NaPdPS₄ (space group I4/mcm) was studied in GGA-PBE, where its conventional cell volume equals 700.8 Å³ and its number of formula units Z equals 4.
Be12Mn (space group I4/mmm) was studied in GGA-PBE, where its cell volume equals 213.4 Å³ and its number of formula units Z equals 2.
CaGd7Ni8O16 (space group P-1) was studied in HSE, where its unit cell volume (32 atoms) equals 513.9 Å³.
Within LDA, Sc₂S (space group I4/mmm) is found to have a unit cell volume of 194.8 Å³, a number of atoms in the cell of 12 and a volume per atom of 16.23 Å³.